TiSe2(0001) on a ZnTe(100) substrate, coincidence cell 2 by r²SCAN+rVV10 (remark: this method failed a lab check: work of separation) => work of separation 0.314 J/m²
Ag2O6TeZn2 in No. 12, p-type carriers by r²SCAN + SOC (remark: The undoped crystal's own electrons and holes change the coefficient by 10 μV/K or more up to 10¹⁸ per cm³ at 900 K, and the second set's often at heavier doping and lower temperature too. Those values hang on the gap, and on giving electrons and holes the same relaxation time. r2SCAN usually makes a gap too narrow. HSE06 gives these bands a gap of 2.12 eV) => highest power factor over relaxation time (300 K) 9.9 ×10¹⁰ W/(m K² s), highest power factor over relaxation time (600 K) 21 ×10¹⁰ W/(m K² s), highest power factor over relaxation time (900 K) 29 ×10¹⁰ W/(m K² s)
ordered Ga0.875Al0.125As in No. 216, antisite arsenic on the gallium sublattice, Wyckoff position 4a (0, 0, 0) by HSE06 (remark: further charges may be stable) => emission width at 300 K (hole capture at charge 0) 0.21 eV
La2MgSr in No. 225 by MACE-MPA-0 (machine-learned potential) => formation energy 0.1 eV/atom
AgAlCu in No. 11 by r2SCAN => field gradient Vzz (Cu) 1.45 ×10²¹ V/m², field gradient's asymmetry (Cu) 0.98, quadrupole coupling size (Cu) 7.73 MHz, highest NQR line (Cu) 4.44 MHz, field gradient Vzz (Ag) -3.29 ×10²¹ V/m², field gradient's asymmetry (Ag) 0.07
Bi2Se6Sr3 in No. 166 by r²SCAN+rVV10 (remark: without LO-TO splitting) => highest zone-center phonon 203 cm-1
CdNa4P2 in No. 166, (0001) facet, Na termination above P by r²SCAN+rVV10 => tensile surface stress averaged over directions 0.3 N/m
Br2HNd in No. 194 by PBEsol => energy to lift an f electron into the empty bands, in the Hubbard-I limit 6.7 eV
CuNiZr4 in No. 97 by r2SCAN => interband ε2 (0.5 eV) 114, interband ε2 (0.75 eV) 83, interband ε2 (1 eV) 71, interband ε2 (1.25 eV) 39, interband ε2 (1.5 eV) 31, interband ε2 (2 eV) 18
O14P5Tb in No. 14 by r2SCAN => electron mass (at 9° from c) 0.53 m_e, electron mass (across that direction) 0.56 m_e
CrFeO6Y2 in No. 14, for T = 600 K by r²SCAN+U => cubic forces at classical thermal displacements percent of harmonic 20, four phonon percent of heat carrying phonons scattering 13, tunnelling percent of conductivity 21
Ca3SeTe2 in No. 71 by r2SCAN (remark: without LO-TO splitting) => highest zone-center phonon 196 cm-1